First-principles data

Q: What does DFT (r2SCAN) give for Hf2AlN (space group R-3m)?
A: The permittivity at 633 nm (ε1) is 4.3 and the permittivity at 633 nm (ε2) is 22.